Calculated properties

* YPd2Sn [P63/mmc]: DFT-r2SCAN interband contribution to ε$_{2}$ at 0.5 eV 36, interband contribution to ε$_{2}$ at 0.75 eV 36, interband contribution to ε$_{2}$ at 1 eV 19, interband contribution to ε$_{2}$ at 1.25 eV 15, interband contribution to ε$_{2}$ at 1.5 eV 12, interband contribution to ε$_{2}$ at 2 eV 4.5
* IrRu$_{2}$ [Cmcm]: DFT-r2SCAN interband contribution to ε$_{2}$ at 3 eV 31, interband contribution to ε$_{2}$ at 5 eV 8.6
* Cu$_{3}$La$_{2}$Ca [P4/mmm]: DFT-r2SCAN interband contribution to ε$_{2}$ at 0.5 eV 57, interband contribution to ε$_{2}$ at 0.75 eV 41, interband contribution to ε$_{2}$ at 1 eV 33, interband contribution to ε$_{2}$ at 1.25 eV 18, interband contribution to ε$_{2}$ at 1.5 eV 13, interband contribution to ε$_{2}$ at 2 eV 11
* RuSrSi$_{3}$ [I4mm]: DFT-r2SCAN interband contribution to ε$_{2}$ at 3 eV 9.7, interband contribution to ε$_{2}$ at 5 eV 8.0
* Al$_{3}$Zr$_{2}$ [P4/m]: DFT-r2SCAN interband contribution to ε$_{2}$ at 3 eV 17, interband contribution to ε$_{2}$ at 5 eV 10
* Zn$_{16}$Sc$_{2}$Ge [R3m]: DFT-r2SCAN interband contribution to ε$_{2}$ at 0.5 eV 84, interband contribution to ε$_{2}$ at 0.75 eV 61, interband contribution to ε$_{2}$ at 1 eV 49, interband contribution to ε$_{2}$ at 1.25 eV 36, interband contribution to ε$_{2}$ at 1.5 eV 32, interband contribution to ε$_{2}$ at 2 eV 30
* PdTa$_{2}$Se$_{4}$S$_{2}$ [C2/m]: r2SCAN+rVV10 interband contribution to ε$_{2}$ at 0.5 eV 18, interband contribution to ε$_{2}$ at 0.75 eV 6.9, interband contribution to ε$_{2}$ at 1 eV 7.2, interband contribution to ε$_{2}$ at 1.25 eV 6.3, interband contribution to ε$_{2}$ at 1.5 eV 5.8, interband contribution to ε$_{2}$ at 2 eV 7.5
* NiCaSi$_{3}$ [I4mm]: DFT-r2SCAN interband contribution to ε$_{2}$ at 0.5 eV 64, interband contribution to ε$_{2}$ at 0.75 eV 42, interband contribution to ε$_{2}$ at 1 eV 40, interband contribution to ε$_{2}$ at 1.25 eV 26, interband contribution to ε$_{2}$ at 1.5 eV 17, interband contribution to ε$_{2}$ at 2 eV 16
* Ru$_{3}$MnV$_{4}$ [P4/mmm]: DFT-r2SCAN interband contribution to ε$_{2}$ at 3 eV 32, interband contribution to ε$_{2}$ at 5 eV 12
* CaLa4P5 [Immm]: r2SCAN+rVV10 interband contribution to ε$_{2}$ at 0.5 eV 16, interband contribution to ε$_{2}$ at 0.75 eV 4.6, interband contribution to ε$_{2}$ at 1 eV 5.5, interband contribution to ε$_{2}$ at 1.25 eV 6.7, interband contribution to ε$_{2}$ at 1.5 eV 7.1, interband contribution to ε$_{2}$ at 2 eV 5.6
* Nb3W4Mo4 [C2/m]: DFT-r2SCAN interband contribution to ε$_{2}$ at 3 eV 21, interband contribution to ε$_{2}$ at 5 eV 24
* Al$_{3}$Ga$_{4}$ [C2/m]: DFT-r2SCAN interband contribution to ε$_{2}$ at 3 eV 7.0, interband contribution to ε$_{2}$ at 5 eV 1.6
* Zn$_{4}$La$_{3}$Si$_{4}$ [Immm]: DFT-r2SCAN interband contribution to ε$_{2}$ at 3 eV 17, interband contribution to ε$_{2}$ at 5 eV 8.0
* Ca4RhPt [C2/c]: DFT-r2SCAN interband contribution to ε$_{2}$ at 0.5 eV 47, interband contribution to ε$_{2}$ at 0.75 eV 33, interband contribution to ε$_{2}$ at 1 eV 30, interband contribution to ε$_{2}$ at 1.25 eV 25, interband contribution to ε$_{2}$ at 1.5 eV 18, interband contribution to ε$_{2}$ at 2 eV 12
* AlAuLa [Pnma]: DFT-r2SCAN interband contribution to ε$_{2}$ at 0.5 eV 52, interband contribution to ε$_{2}$ at 0.75 eV 35, interband contribution to ε$_{2}$ at 1 eV 39, interband contribution to ε$_{2}$ at 1.25 eV 30, interband contribution to ε$_{2}$ at 1.5 eV 21, interband contribution to ε$_{2}$ at 2 eV 21
* TaS2 [P63/mmc]: r2SCAN+rVV10 interband contribution to ε$_{2}$ at 0.5 eV 0.01, interband contribution to ε$_{2}$ at 0.75 eV 0.06, interband contribution to ε$_{2}$ at 1 eV 1.2, interband contribution to ε$_{2}$ at 1.25 eV 2.2, interband contribution to ε$_{2}$ at 1.5 eV 2.1, interband contribution to ε$_{2}$ at 2 eV 2.4